{"compound": "LiAgTe", "space_group": "F-43m", "method": "DFT-HSE06", "theoretical energy band gap [eV]": 1.6}
{"compound": "LiGdPdPb6", "space_group": "R3m", "method": "DFT-r2SCAN", "maximum local magnetic moment [μB]": 7.19, "μ_0M_s [T]": 0.00, "magnitude of the spin polarisation of the Fermi-level density of states [%]": 0.0, "energy change from FM to the most stable non-FM ordering [meV per magnetic atom]": -24}
{"compound": "rocksalt LiI", "system": "uniaxial strain ∥ [001]: +2%", "method": "revPBE", "theoretical energy band gap [eV]": 4.4, "experimental value": "unstrained LiI (rock salt, Fm-3m): band gap 6.1 eV (mostly low-temperature values)"}
{"compound": "Ca4Ti3GeO12", "space_group": "P21/c", "method": "DFT-r2SCAN", "formation energy per atom [eV per atom]": -3.2}
{"compound": "aluminum-doped 4H-SiC with a doping concentration of 10^18.3 cm⁻³, annealed at 1200 °C after growth at 1400 °C, an anion share of 0.5 and a hydrogen pressure of 10^−1 bar", "method": "VASP (PBEsol with hybrid band edges)", "remark": "hydrogen from H2 or its compound with the anion, whichever gives it the lower chemical potential; in holes, at the solubility limit", "log10 of the maximum achievable doping in cm⁻³": 16.47}
{"compound": "YNi12", "space_group": "I4/mmm", "method": "DFT-PBE", "theoretical density [g cm⁻³]": 8.31, "energy above the convex hull of competing phases [meV per atom]": 36, "cohesive energy of the solid [eV per atom]": 4.83, "DOS at the Fermi level [per eV per atom]": 1.64}
{"compound": "bcc Fe", "space_group": "Im-3m", "system": "(111) surface, 4.0 Å film", "method": "AM05", "theoretical energy band gap [eV]": 0.0, "experimental value": "bulk Fe (Im-3m): band gap 0 eV (a metal, no gap)"}
{"compound": "NaAgBi2S4", "space_group": "P2/m", "method": "DFT-r2SCAN", "atomic volume [Å3/atom]": 23}
{"compound": "gamma-Si3N4", "system": "under 1.5 GPa pressure", "method": "DFT-PBEsol", "low-frequency dielectric constant": 12, "experimental value": "Si3N4 (phase not stated) at ambient pressure: static permittivity 7 (microwave)"}
{"compound": "CeCoAs", "space_group": "F-43m", "method": "DFT-PBE", "net magnetization [μB/atom]": 0.0}
{"compound": "Al", "space_group": "Fm-3m", "method": "DFT-PBEsol", "electronic density of states near the Fermi level (within about 0.4 eV) [states/eV per atom]": 0.408, "stiffness matrix element C11 [GPa]": 112.9, "stiffness matrix element C12 [GPa]": 65.89, "stiffness matrix element C44 [GPa]": 34.82, "experimental value": "C11 107 GPa (fcc, single crystal), C12 60.7 GPa (fcc, 298 K), C44 28.3 GPa (fcc, single crystal)"}
{"compound": "AlBNAs", "space_group": "R3m", "system": "ε_biax = -3% in the (0001) plane, all other strains zero", "method": "revPBE", "strain energy per atom [meV per atom]": 29.84, "mean in-plane stress σ∥ (positive = tensile) [GPa]": -13.16}
{"compound": "6H-CdI2", "space_group": "P-3m1", "system": "sheet, 1 layer", "method": "DFT (LDA)", "cleavage energy [J/m²]": 0.1}
{"compound": "CeAgSi", "space_group": "P63mc", "method": "DFT-r2SCAN", "maximum local magnetic moment [μB]": 1.00, "μ_0M_s [T]": 0.17, "magnitude of the spin polarisation of the Fermi-level density of states [%]": 60, "energy change from FM to the most stable non-FM ordering [meV per magnetic atom]": 0.0}
{"compound": "YMnGe", "space_group": "Pnma", "method": "DFT-r2SCAN", "theoretical density [g cm⁻³]": 5.99, "cohesive energy of the solid [eV per atom]": 4.45, "DOS at the Fermi level [per eV per atom]": 0.50}
{"compound": "FePt2Au", "space_group": "P4/mmm", "method": "EAM (force field)", "remark": "not the ground state", "atomic volume [Å3/atom]": 14}